DFT results

B<sub>2</sub>P<sub>2</sub>O<sub>7</sub>F<sub>2</sub> (P-1) by HSE06 -> theoretical E<sub>g</sub> (direct) 9.25 eV